DFT results

[HSE06+D3(BJ)] BaSbTe2F [C2/m, monoclinic]: unit-cell volume = 587.3 Å³, number of atoms in the cell = 20